First-principles data

## ScPtIn [P6̄2m]
r2SCAN meta-GGA results
absorption of a small sphere in water (400 to 700 nm): 15 μm²/μm³
absorption of a small sphere in water (700 to 1350 nm): 5.5 μm²/μm³